Computed values

Q: What does r²SCAN+rVV10 give for AgSb [Cmcm]?
A: The d_interlayer (bulk) is 7.12 Å and the d_min (interlayer, atom to atom) is 3.26 Å.